Formula	Symmetry	Method	Result
AlCe₃	P6₃/mmc	HSE06+D3	unit-cell volume (Z = 2) 220.2 Å³
TiNa₂Rb₂Se₄	C222	DFT (r2SCAN)	volume of the unit cell (18 atoms) 622.0 Å³
Sr(NO3)2	Pa-3	HSE06+D3	conventional cell volume 464.4 Å³; number of formula units Z 4
AlGa₃P₄	R3m	DFT-PBEsol	volume of the conventional unit cell (hexagonal axes) 484.9 Å³; number of atoms in the cell 24